ZrBr₂ [R3m] by r2SCAN+rVV10 shifted to the HSE06 gap => RI at 589 nm (polarization ⊥ c) 5.11, refractive index at 589 nm for light polarized along c 2.64
TaHTe2 [R3m] by r2SCAN+rVV10 shifted to the HSE06 gap => RI at 589 nm (polarization ⊥ c) 4.26, refractive index at 589 nm for light polarized along c 3.68
Y₂NCl₃ [Pbcn] by r2SCAN shifted to the HSE06 gap => real part of the refractive index for E ∥ a at 589 nm 2.03, refractive index along the b axis at 589 nm 2.03, refractive index at 589 nm for light polarized along c 2.08
Ba₂Sc₂O₅ [Ima2] by r2SCAN shifted to the HSE06 gap => real part of the refractive index for E ∥ a at 589 nm 2.00, refractive index along the b axis at 589 nm 1.98, refractive index at 589 nm for light polarized along c 1.97
SrMgGe₂O₆ [C2/c] by r2SCAN shifted to the HSE06 gap => refractive index at 589 nm in a direction 10° from the a axis 1.67, refractive index along the b axis at 589 nm 1.69, 589 nm refractive index for polarization 10° off the c-axis 1.71
Tl₂BaUCl₈ [Pmmm] by r2SCAN+rVV10 shifted to the HSE06 gap => real part of the refractive index for E ∥ a at 589 nm 1.90, refractive index along the b axis at 589 nm 1.93, refractive index at 589 nm for light polarized along c 1.92
LaTaO₄ [Pbca] by r2SCAN shifted to the HSE06 gap => real part of the refractive index for E ∥ a at 589 nm 2.12, refractive index along the b axis at 589 nm 2.17, refractive index at 589 nm for light polarized along c 2.15
K₃NdSm₂Se₆ [C2/m] by r2SCAN+rVV10 shifted to the HSE06 gap => RI (λ = 589 nm, ⊥ ab plane) 2.32, refractive index along the b axis at 589 nm 2.51, real part of the refractive index for E ∥ a at 589 nm 2.51
MnCrNbO₆ [P4₂nm] by r2SCAN+U shifted to the HSE06 gap => RI at 589 nm (polarization ⊥ c) 2.62, refractive index at 589 nm for light polarized along c 2.78
TlC₆OF₅ [P1̄] by r2SCAN+rVV10 shifted to the HSE06 gap => refractive index at 589 nm in a direction 46° from the a axis 1.60, refractive index at 589 nm in a direction 47° from the a axis 1.92, n (λ = 589 nm, E at 30° to b) 1.99
Li4CaBi2 [R-3m] by r2SCAN shifted to the HSE06 gap with spin–orbit coupling => RI at 589 nm (polarization ⊥ c) 4.31, refractive index at 589 nm for light polarized along c 4.76
Rb4Bi2O5 [Cm] by r2SCAN shifted to the HSE06 gap => real part of the refractive index for E ∥ a at 589 nm 1.82, RI (λ = 589 nm, ⊥ ab plane) 1.88, refractive index along the b axis at 589 nm 1.91